DFT results

Ca4ScSbSe4 in I4/m; HSE06; computed least direct gap: 1.75 eV
LaRh6ZnGe3 in P-6m2; PBE; volume: 16.1 Å³/atom
MgSnO2 in Imma, -2.4% uniaxial strain along [010]; PBE+D3(BJ); hole mass (harmonic mean over directions): 0.486 m_e; energy relative to the unstrained cell: 6.472 meV/atom; uniaxial stress, positive in tension: -5.208 GPa
Si2O3Br2 in P321; rev-vdW-DF2; exfoliation energy: 6.5 meV/Å²
Al2NP in P-4m2; MS2; density of states within about 0.2 eV of the Fermi level: 0.064 states/eV per atom
GaScN2 in R3m; PBEsol; shear modulus (Hill average): 53.40 GPa; Young's modulus (Hill average): 144.1 GPa; elastic constant C11: 264.3 GPa; elastic constant C12: 110.6 GPa; elastic constant C13: 97.45 GPa
MgCdTe2 in I-42d; LDA; shear modulus (Hill average): 12.00 GPa; Young's modulus (Hill average): 33.05 GPa; elastic constant C11: 53.16 GPa; elastic constant C12: 40.37 GPa; elastic constant C13: 40.72 GPa
NaNiMoF6 in P4_2nm; r2SCAN+U; volume: 12.8 Å³/atom
TiTaH3 in Pmm2; r2SCAN; density: 9.13 g/cm³; energy above competing phases: 76 meV/atom; cohesive energy: 4.26 eV/atom; states at Fermi level: 0.16 per eV per atom
ZrF4 in P21/c; HSE06; computed least direct gap: 7.88 eV
Li4AgI in R-3m; r2SCAN+rVV10; energy of formation: -0.44 eV/atom
Zr2TiAl3Si4 in Cmmm; PBE; density: 4.32 g/cm³; energy above competing phases: -1 meV/atom; cohesive energy: 5.19 eV/atom; states at Fermi level: 0.23 per eV per atom
TiSiC2 in P-4m2, (110)-plane biaxial strain: -0.8%; LDA; volume: 11.3 Å³/atom
AgSn3 in P-6m2; PBEsol; density of states within about 0.2 eV of the Fermi level: 0.454 states/eV per atom; shear modulus (Hill average): 9.20 GPa; Young's modulus (Hill average): 26.28 GPa; elastic constant C11: 69.47 GPa; elastic constant C12: 59.03 GPa; elastic constant C13: 49.18 GPa
orthorhombic ZnGeN2; r2SCAN, of the electrons alone, at long wavelengths; refractive index: 2.350; birefringence: 0.031; vs experimental value: ZnGeN2 (Pna21): refractive index = 2.34 (film, at 632.8 nm, in the basal plane, TM guided mode, assumed to be n_y)
MnTi4N5 in P4/nmm; r2SCAN; energy of formation: -1.66 eV/atom